When Fe4CoNi [P-3m1] is calculated with r2SCAN, the unit cell volume is 138.1 Å³ and the number of atoms in the cell is 12.
When SrCa$_{3}$Al$_{4}$O$_{10}$ [P1] is calculated with PBEsol, the unit cell volume (18 atoms) is 207.9 Å³ and the volume per atom is 11.55 Å³.
We ran PBEsol on BiP$_{6}$ [C2/m] and found that its volume of the conventional unit cell (Z = 2) is 257.3 Å³.
We ran PBEsol on SrLaFe2O6 [Fm-3m] and found that its unit cell volume (40 atoms) is 437.3 Å³.
When Zn$_{4}$BiTeSBr [I$\bar{4}$m2] is calculated with MACE-MPA-0 (machine-learned potential), the cell volume is 380.8 Å³ and the number of formula units Z is 2.
We ran r2SCAN on Ta4CoNi [F222] and found that its volume of the conventional unit cell is 369.6 Å³ and its number of atoms in the cell is 24.
We ran MACE-MPA-0 (machine-learned potential) on Ti$_{3}$Ru [Fm$\bar{3}$m] and found that its unit cell volume is 249.8 Å³ and its number of formula units Z is 4.
When TiO$_{2}$ [P6$_{2}$22] is calculated with PBE, the conventional cell volume (9 atoms) is 181.8 Å³.
We ran PBEsol on sidorenkite (Na$_{3}$MnCPO$_{7}$) and found that its volume of the unit cell is 309.8 Å³ and its number of formula units Z is 2.
When Sr$_{3}$Au$_{4}$Al$_{7}$ [C2/m] is calculated with r2SCAN, the unit cell volume is 587.2 Å³ and the number of atoms in the cell is 28.
We ran optB86b-vdW on Pb$_{2}$S$_{3}$ [C2/m] and found that its unit-cell volume (Z = 2) is 273.1 Å³.
We ran r2SCAN on La$_{3}$Ni$_{2}$Sn$_{7}$ [Cmmm] and found that its conventional cell volume is 598.8 Å³ and its number of atoms in the cell is 24.
When K3NaAt4 [Pm-3m] is calculated with r2SCAN, the unit cell volume is 365.8 Å³ and the number of atoms in the cell is 8.
We ran r2SCAN on Ca$_{3}$La$_{2}$Ag$_{9}$ [C222] and found that its unit cell volume is 652.1 Å³ and its number of formula units Z is 2.
We ran r2SCAN on Mg3ScN3 [P63/mmc] and found that its cell volume (Z = 2) is 168.8 Å³ and its volume per atom is 12.06 Å³.
When Zr$_{6}$Ni$_{2}$ON [C2/m] is calculated with MS-B86bl, the unit cell volume (20 atoms) is 322.0 Å³.
When Mn$_{2}$IrAl [F$\bar{4}$3m] is calculated with r²SCAN+rVV10, the volume of the conventional unit cell (16 atoms) is 225.9 Å³.
When CoReAs$_{2}$ [P6$_{3}$/mmc] is calculated with HSE12s (remark: doubtful: it relaxed to a cell whose proportions differ from the given one's by over 8%), the unit cell volume (8 atoms) is 114.6 Å³.
When CuGa [C2/m] is calculated with r2SCAN, the unit cell volume (Z = 10) is 278.2 Å³.
We ran r²SCAN+rVV10 on GeBr4 [I-43m] and found that its cell volume V (10 atoms) is 392.4 Å³.
We ran r²SCAN+U on Fe$_{2}$O$_{3}$ [P4$_{1}$22] and found that its cell volume (80 atoms) is 874.4 Å³.
We ran r2SCAN on La$_{3}$Co$_{4}$ [Immm] and found that its unit cell volume (Z = 2) is 306.9 Å³.
We ran optB88-vdW on zinc-blende SrO and found that its unit cell volume (Z = 4) is 175.3 Å³.
When natisite-type Li$_{2}$TiSiO$_{5}$ is calculated with r2SCAN, the conventional cell volume is 181.0 Å³ and the number of atoms in the cell is 18.
We ran r2SCAN on Rb$_{2}$PbP$_{2}$O$_{7}$ [C2/c] and found that its cell volume V is 788.2 Å³ and its number of atoms in the cell is 48.
When PdNi [R$\bar{3}$m] is calculated with MACE-MPA-0 (machine-learned potential), the unit-cell volume (hexagonal axes, Z = 3) is 80.32 Å³.
When ScZr4TiSi4 [P4/m] is calculated with vdW-DF3-opt2, the volume of the conventional unit cell is 180.3 Å³ and the number of formula units Z is 1.
When CoPt$_{9}$Sn$_{2}$ [P4/mmm] is calculated with r2SCAN, the unit cell volume is 188.8 Å³ and the number of atoms in the cell is 12.
We ran r²SCAN+rVV10 on YSbSe4 [Cm] and found that its unit cell volume (Z = 2) is 324.4 Å³.
When Ba$_{2}$InV$_{3}$O$_{11}$ [P2$_{1}$/c] is calculated with r2SCAN, the volume of the conventional unit cell (Z = 4) is 1012 Å³.
When monoclinic ErMoB₃ [No. 11] is calculated with PBE, the unit-cell volume is 116.3 Å³, the number of atoms in the cell is 10 and the volume per atom is 11.63 Å³.
When NaIrIn$_{5}$ [P4/mmm] is calculated with r2SCAN, the volume of the unit cell (Z = 1) is 161.0 Å³.